DFT results

Crystal	Space group	Theory	Remark	Result
BaInI2Cl	P-6m2	r2SCANh	-	total spin moment 0.00 μB/formula unit
BaPb2F6	P-3m1, #164	r2SCAN meta-GGA	-	total magnetic moment per formula unit 0.00 μB
CoGaGe2	Cmcm, #63	r2SCAN meta-GGA	-	total magnetic moment per formula unit 0.00 Bohr magnetons
RbClO4 (rubidium perchlorate)	P42/nmc, #137	r2SCAN meta-GGA	-	net moment per formula unit 0.00 μB
Zr5C3	P21/m	r2SCAN meta-GGA	-	magnetic moment 0.00 μB per formula unit
Ti6O7	R-3, #148	r2SCAN meta-GGA	the magnetic order is undecided	magnetic moment 0.00 μB per formula unit
RbBeF3	Pm-3m, #221	HSE06 hybrid DFT	-	total spin moment 0.00 μB/formula unit
Be2AuAlTe4	I-42m, #121	HSE06+D3	-	total spin moment per formula unit 0.00 μB
FeCo2Al3	P4/mmm, #123	DFT-LDA	-	total magnetic moment 0.00 μB/formula unit
AcNiC2	Amm2, #38	r2SCAN meta-GGA	-	total magnetic moment 0.00 μB/formula unit
Si3N2H3Cl7	Cm, #8	r2SCAN+D4	-	magnetic moment per formula unit 0.00 μB
NbNi3Se5	Pmn21	r2SCAN+rVV10	-	total magnetic moment 0.00 μB/formula unit
MnZrF6 (manganese hexafluorozirconate)	C2/m, #12	r2SCAN+U+rVV10	-	total magnetic moment 5.00 μB/formula unit
SrIn2S4	Pnma	r2SCAN+rVV10	-	total spin moment 0.00 μB per formula unit
Co3AuP6	R-3m, #166	DFT (PBE)	-	net moment 0.00 μB/formula unit
UGe2 (uranium digermanide)	Cmmm, #65	DFT-LDA	other calculations of this phase find no net moment	magnetic moment per formula unit 1.37 μB
InSbSe3	P321	vdW-DF-cx	-	total spin moment per formula unit 0.00 μB
Np2NiIr3	R-3m, #166	r2SCAN meta-GGA	-	net magnetisation 7.33 μB per formula unit
NiTaF6	C2/m, #12	r2SCAN+rVV10	another spin order may be lower	net moment per formula unit 1.00 μB
La2Cr4Si3GeC2	I4mm, #107	DFT (PBEsol)	another spin order may be lower	net moment 0.99 μB/formula unit
Sr7W4O19	C2/m, #12	r2SCAN+rVV10	-	net moment per formula unit 0.00 μB
FeCoPt	I4mm, #107	HSEsol	-	net magnetic moment 5.58 μB per formula unit
MnFe3B4	Pm, #6	DFT (PBE)	-	magnetic moment per formula unit 5.53 μB
ScGaSiO5	Pnma, #62	r2SCAN meta-GGA	-	total spin moment 0.00 μB/formula unit
KPO2Br2	C2/c, #15	r2SCAN+rVV10	-	total magnetic moment per formula unit 0.00 μB
Zn2CrSe4	P-42m	DFT-LDA	another spin order may be lower	magnetic moment 2.00 μB/formula unit
DyScP2	R-3m, #166	r2SCAN meta-GGA	4f moments left out	net moment 0.00 μB/formula unit
Co2Ni3Cu	P-3m1	r2SCAN meta-GGA	-	net magnetic moment 5.69 μB/formula unit
rock salt strontium monotelluride	Fm-3m, #225	r2SCAN+rVV10	-	total magnetic moment 0.00 μB per formula unit
L10 MnNi	P4/mmm	HISS	other calculations of this phase find no net moment	magnetic moment per formula unit 5.0 μB
K2Li3In3O7	P31m, #157	r2SCAN meta-GGA	-	total spin moment 0.00 μB/formula unit
Na3AlF6 (trisodium hexafluoroaluminate)	P21/c, #14	r2SCAN meta-GGA	-	total magnetic moment per formula unit 0.00 Bohr magnetons